Computed values

Calculations on GaMg2La3 in P-3m1 (cell parameters taken from La3In2Ga) with r2SCAN meta-GGA yield a lowest zone-center optical phonon frequency (negative if imaginary) of 49.24 cm⁻¹.
With PET-OMAD-S (machine-learned potential), we obtain for ordered HgS0.25Se0.75 in P3m1 a lowest zone-center optical phonon frequency (negative if imaginary) of 17.80 cm⁻¹.
Calculations on InHfSe in P4/nmm with HSE06 hybrid DFT yield a lowest zone-center optical phonon frequency (negative if imaginary) of 42.95 cm⁻¹.
Calculations on AlGaIn2P4 in P3m1 (pressurized to 2 GPa) with r2SCAN meta-GGA yield a lowest zone-center optical phonon frequency (negative if imaginary) of 47.18 cm⁻¹.
With DFT (PBEsol), we obtain for Cu3Au-type Ir3Nb ([111] axis strained by +3%, remaining dimensions unchanged) a lowest zone-center optical phonon frequency (negative if imaginary) of 116.3 cm⁻¹.
With HSE06+D3(BJ), we obtain for ordered Ta0.5Nb1.5Se in P4mm a lowest zone-center optical phonon frequency (negative if imaginary) of 53.39 cm⁻¹.
With MACE-MPA-0 (machine-learned potential), we obtain for In2CaGeO6 in R-3 a lowest zone-center optical phonon frequency (negative if imaginary) of 114.4 cm⁻¹.
Calculations on Ca4MgTe5 in Immm (+2% biaxial strain in the (001) plane) with DFT (PBEsol) yield a lowest zone-center optical phonon frequency (negative if imaginary) of -46.58 cm⁻¹, a ⟨ε∞⟩ of 7.170 and a static refractive index n(0) averaged over directions of 2.678.
Calculations on CdZnCo2La2 in P-3m1 with DFT (PBEsol) yield a lowest zone-center optical phonon frequency (negative if imaginary) of 25.75 cm⁻¹.
With PET-MAD-S 1.6 (machine-learned potential), we obtain for NiAs-type SnAu a lowest zone-center optical phonon frequency (negative if imaginary) of 47.89 cm⁻¹.
Calculations on Mg2STe in P3m1 (-3% uniaxial strain along [0001]) with HSE06 hybrid DFT yield a lowest zone-center optical phonon frequency (negative if imaginary) of 32.28 cm⁻¹.
With SevenNet-l3i5 (machine-learned potential), we obtain for Ca4PbO5 in I4/m a lowest zone-center optical phonon frequency (negative if imaginary) of -129.1 cm⁻¹.